First-principles data

orthorhombic ordered TiCl1.5Br1.5 [Amm2], (010) plane strained biaxially by +1.5% by r2SCAN+D3(BJ) => median optical transition energy E_med 4.000 eV, strain energy per atom 1.622 meV per atom, mean in-plane stress σ_∥ (positive = tensile) 0.850 GPa
orthorhombic RuIn2BiO8 [Cmmm] by r²SCAN => largest on-site spin moment (sphere-integrated) 0.55 μB